Calculated properties

C14H14O2Se (P-1) | r²SCAN+rVV10 | mean atoms-in-molecules (AIM) basin volume for C: 10.2 Å^3 | mean atoms-in-molecules (AIM) basin volume for H: 6.6 Å^3 | mean atoms-in-molecules (AIM) basin volume for O: 18.5 Å^3 | mean atoms-in-molecules (AIM) basin volume for Se: 29.8 Å^3
monoclinic MgAgAl4 (C2/m, No. 12) | r2SCAN | Bader partial charge averaged over Mg sites: 1.55 e | Bader partial charge averaged over Ag sites: -1.10 e | Bader partial charge averaged over Al sites: -0.11 e
Fm-3m LiF(100) on R-3m KLuS2(0001) | r²SCAN+rVV10 | work of separation: 0.181 J/m2 | shortest nearest-neighbor distance across the interface: 2.69 Å | interfacial dipole energy: 0.0200 eV
monoclinic Cu3Mo2O10 (P21/c, No. 14) | r2SCAN | net magnetization: 0.056 T
Pd(100)/Y2BiO2(101), fit 4 | r²SCAN+rVV10 | work of separation: 2.20 J/m2 | shortest nearest-neighbor distance across the interface: 2.63 Å | ΔΦ (Pd relative to Y2BiO2): 1.60 eV
CdP4 (P21/c), Se on P's site, site 4e at 0.26 0.21 0.75, in the growth that favours it most | r²SCAN with HSE06 band edges (remark: further charges may be stable) | midgap formation energy: 1.42 eV
C18H22I2N2O7 (C2) | HSE06 | calculated E_gap: 4.68 eV
monoclinic C16H12N8Zn (C2/c, No. 15) | HSE06 | calculated E_gap: 4.85 eV
monoclinic Cu2Ag2Zn3 (C2/m, No. 12) | r2SCAN | real relative permittivity (n² − k²) at 633 nm: -15 | imaginary dielectric function ε2(633 nm): 5.7
WNiP (P-62m), (0001) surface, ending in W3P over Ni3P2 | r2SCAN | work function Φ: 4.85 eV
orthorhombic Sr2PtAg (Amm2, No. 38) | r2SCAN | real relative permittivity (n² − k²) at 633 nm: -3.6 | imaginary dielectric function ε2(633 nm): 14
LaOCl(001) with a TiN(001) overlayer | r²SCAN+rVV10 (remark: this method failed a lab check: a work of adhesion's change between two substrates) | work of separation: 0.38 J/m2 | W_adh (upper limit 2 × metal surface energy): 0.38 J/m2 | equilibrium wetting angle θeq: 142 degrees